Calculated properties

According to r²SCAN, iridium oxide (IrO2) in P42/mnm, no. 136 has a conventional cell volume (Z = 2) of 63.66 Å³.